{"compound": "GaIn4As3Sb2", "space_group": "R3m", "system": "+1.5% isotropic strain within the (11-20) plane", "method": "r2SCAN meta-GGA", "energy relative to the unstrained cell [meV/atom]": 3.900, "mean in-plane stress, positive in tension [GPa]": 1.438}
{"compound": "Cr2MoO6 (chromium molybdenum oxide)", "space_group": "Pbcn", "method": "r2SCAN meta-GGA", "bulk modulus [GPa]": 186}
{"compound": "cubic Mg2Ge(111)/cubic ScF3(110) junction", "method": "r2SCAN+rVV10", "work of separation [J/m²]": 0.88, "shortest distance across [Å]": 1.97, "interface dipole [eV]": -2.70}
{"compound": "CoNi3Si4", "space_group": "Pm", "system": "(011) surface", "method": "r2SCAN meta-GGA", "adsorption energy of whole NH3 in r2SCAN [eV]": -1.02}
{"compound": "WMo2S6 (tungsten molybdenum sulfide)", "system": "tungsten-site scandium (Sc_W) in a sheet, on 1 of 4 sublattice sites", "method": "GAM", "work function [eV]": 5.77}
{"compound": "tetragonal Pt2Si(100)/orthorhombic BiCuS2(001) junction", "method": "r2SCAN+rVV10", "remark": "this method failed a lab check: work of separation", "work of separation [J/m²]": 1.27}
{"compound": "AlBiTeCl4", "space_group": "I-4", "method": "r2SCAN+rVV10", "bulk over shear modulus": 2.53, "longitudinal sound speed [km/s]": 2.60, "transverse sound speed [km/s]": 1.32, "mean sound speed [km/s]": 1.48, "Debye temperature [K]": 141, "minimum lattice thermal conductivity [W/(m K)]": 0.30}
{"compound": "Ag2MnAlS4 (silver manganese aluminum sulfide)", "space_group": "I-4", "method": "DFT (PBEsol)", "remark": "doubtful: the average over energy may be far from the value at the Fermi level itself, and can even change the other way", "density of states within about 0.4 eV of the Fermi level [states/eV per atom]": 0.319}
{"compound": "NdI2Br", "space_group": "C2/m", "method": "r2SCAN+rVV10", "electron mass (at 18° from a) [m_e]": 0.86, "electron mass (along b) [m_e]": 1.3, "electron mass (at 18° from the normal to the ab plane) [m_e]": 1.5}
{"compound": "Ag2ZnP2S6", "space_group": "C2/c", "method": "r2SCAN+rVV10 shifted to the HSE06 gap", "onset of direct absorption at 1 per μm [eV]": 3.57, "computed onset above band gap [eV]": 0.59, "onset of direct absorption at 10 per μm [eV]": 3.89, "direct absorption at 589 nm [per μm]": 0.00, "efficiency of an ideal solar cell 0.5 μm thick by direct absorption [%]": 1.3}
{"compound": "FrNaCl2 (francium sodium chloride)", "space_group": "P4/nmm", "method": "r2SCAN+rVV10 shifted to the HSE06 gap", "onset of direct absorption at 1 per μm [eV]": 6.01, "computed onset above band gap [eV]": 0.07, "onset of direct absorption at 10 per μm [eV]": 7.06, "direct absorption at 589 nm [per μm]": 0.00, "efficiency of an ideal solar cell 0.5 μm thick by direct absorption [%]": 0.0}
{"compound": "CaZn2Al5", "space_group": "Immm", "method": "r2SCAN meta-GGA", "unscreened plasma energy of free electrons [eV]": 4.15, "least unscreened plasma energy over polarisations [eV]": 3.29, "lowest plasmon [eV]": 13.78, "sunlight absorbed by an opaque piece [%]": 31, "daylight through a 10 nm film [%]": 8, "width of hyperbolic range [eV]": 0.00}